Simulation summary

r²SCAN + SOC gives rhombohedral LiMn3(HSeO3)6(SeO3)2 (R-3, rhombohedral) a magnetic anisotropy constant of 0.21 MJ/m³, a magnetic anisotropy energy of 0.24 meV per magnetic atom, a magnetic anisotropy field of 2.1 T, a magnetic hardness parameter of 1.98, a bound on the energy product of 14 kJ/m³ and a spin magnetisation of 0.26 T.

r²SCAN + SOC predicts that tetragonal Ti5Fe4Co (P4/mmm, tetragonal) has a magnetic anisotropy constant of 0.045 MJ/m³, a magnetic anisotropy energy of 0.0072 meV per magnetic atom and a spin magnetisation of 0.10 T.

r²SCAN + SOC gives tetragonal MgV2Rh3 (P4/mmm, tetragonal) a magnetic anisotropy constant of 0.23 MJ/m³ and a magnetic anisotropy energy of 0.060 meV per magnetic atom.

r²SCAN + SOC predicts that monoclinic RbPbMnCl5 (C2/c, monoclinic) has a magnetic anisotropy constant of 0.021 MJ/m³ and a magnetic anisotropy energy of 0.034 meV per magnetic atom.